Calculated properties

trigonal CoBaO2 (P3_121, #152) by r2SCAN+U+rVV10 (remark: without scattering by spins) → a-axis lattice thermal conductivity κ_lat at 300 K (r2SCAN+U, phonon BTE) 2.57 W/mK, b-axis lattice thermal conductivity κl at T = 300 K from Boltzmann transport theory at the r²SCAN+U level 2.57 W/mK, lattice thermal conductivity along the c axis at 300 K (BTE, r2SCAN+U) 2.89 W/mK, orientation-averaged κph at 300 K with all elements monoisotopic (Boltzmann transport, r2SCAN with a Hubbard U correction) 2.68 W/mK, lattice thermal conductivity along the most conductive direction at 300 K (BTE, r2SCAN+U) 2.89 W/mK
triclinic Ca3MgFe2C6O18 (P-1, #2) by r2SCAN+U (remark: without scattering by spins) → a-axis lattice thermal conductivity κ_lat at 300 K (r2SCAN+U, phonon BTE) 4.21 W/mK, b-axis lattice thermal conductivity κl at T = 300 K from Boltzmann transport theory at the r²SCAN+U level 4.14 W/mK, lattice thermal conductivity along the c axis at 300 K (BTE, r2SCAN+U) 3.37 W/mK, lattice thermal conductivity along the most conductive direction at 300 K (BTE, r2SCAN+U) 4.29 W/mK, orientation-averaged κph at 300 K with all elements monoisotopic (Boltzmann transport, r2SCAN with a Hubbard U correction) 3.86 W/mK